With r2SCAN+D3(BJ), we obtain for C<sub>14</sub>H<sub>14</sub>N<sub>4</sub>O<sub>4</sub> [P-1, #2] a volume of the unit cell (36 atoms) of 329.0 Å³.
With r2SCAN+rVV10, we obtain for Bi2Sb2TeSe5 [P-1] a unit cell volume of 1218 Å³, a number of formula units Z of 4 and a volume per atom of 30.45 Å³.
Calculations on RbNa<sub>2</sub>AgO<sub>2</sub> [I4/mmm, #139] with MACE-MPA-0 (machine-learned potential) yield a unit-cell volume (Z = 2) of 228.4 Å³.
Calculations on MoAs14O24 [P1] with hybrid DFT (HSE06) yield a conventional cell volume (Z = 1) of 760.5 Å³.
With r2SCAN+U, we obtain for BaFeF<sub>6</sub> [R-3m, #166] a cell volume (hexagonal axes) of 335.0 Å³ and a number of formula units Z of 3.
With r2SCAN+U, we obtain for CoCrTeO<sub>6</sub> [P-31c, #163] a volume of the unit cell (18 atoms) of 192.6 Å³ and a volume per atom of 10.70 Å³.
Calculations on SrNi<sub>4</sub>Sn<sub>6</sub> [I-42m, #121] with DFT (r2SCAN) yield a volume of the conventional unit cell of 438.7 Å³, a number of atoms in the cell of 22 and a volume per atom of 19.94 Å³.
Calculations on Ti<sub>8</sub>Re [I4/mmm, #139] with hybrid DFT (HSE06) yield a unit cell volume (Z = 2) of 302.8 Å³.
With rVV10, we obtain for SnPtSe<sub>4</sub> [P2/m, #10] a unit cell volume (6 atoms) of 145.4 Å³.
Calculations on γ′-TiNi<sub>3</sub> with r2SCAN+rVV10 yield a unit cell volume of 45.33 Å³ and a number of formula units Z of 1.
With PET-OMat-S (machine-learned potential), we obtain for CeZr3O8 [Amm2] a unit-cell volume (24 atoms) of 289.7 Å³.
With vdW-DF3-opt1, we obtain for krypton (Kr) [P6<sub>3</sub>/mmc, #194] a unit cell volume (2 atoms) of 84.57 Å³.